{"formula": "C3GaHf4", "sg": "P63/mmc", "xc": "r2SCAN", "ε_2^inter(0.5 eV)": 33, "ε_2^inter(0.75 eV)": 25, "ε_2^inter(1 eV)": 20, "ε_2^inter(1.25 eV)": 21, "ε_2^inter(1.5 eV)": 20, "ε_2^inter(2 eV)": 22}
{"formula": "CdPd4Sc3", "sg": "R-3m", "xc": "r2SCAN", "ε_2^inter(0.5 eV)": 92, "ε_2^inter(0.75 eV)": 34, "ε_2^inter(1 eV)": 18, "ε_2^inter(1.25 eV)": 9.9, "ε_2^inter(1.5 eV)": 7.1, "ε_2^inter(2 eV)": 5.8}
{"formula": "AsPd2Pt", "sg": "Cmcm", "xc": "r2SCAN", "ε_2^inter(0.5 eV)": 43, "ε_2^inter(0.75 eV)": 41, "ε_2^inter(1 eV)": 40, "ε_2^inter(1.25 eV)": 29, "ε_2^inter(1.5 eV)": 25, "ε_2^inter(2 eV)": 19}
{"formula": "Ag2GaMg3Y3", "sg": "P-62m", "xc": "r2SCAN", "ε_2^inter(0.5 eV)": 64, "ε_2^inter(0.75 eV)": 39, "ε_2^inter(1 eV)": 32, "ε_2^inter(1.25 eV)": 28, "ε_2^inter(1.5 eV)": 23, "ε_2^inter(2 eV)": 19}